Simulation summary

| Formula | Space group | Functional | Remark | Volume of the unit cell (hexagonal axes) [Å³] | Number of formula units Z | Volume per atom [Å³] |
|---|---|---|---|---|---|---|
| rhombohedral ZnCd2CaS4 | R3m, no. 160 | SCAN+rVV10 | doubtful: the cell isn't fully relaxed | 594.4 | 3 | 24.76 |